Computed values

compound	space group	case	theory	cleaving energy [J m⁻²]
TiSn₃S₂Se₆	Cm, no. 8	freestanding sheet, 2 layers	rVV10	0.4
C₃N₂H₄I	C2/m, no. 12	freestanding sheet, 2 layers	r²SCAN+D4	0.3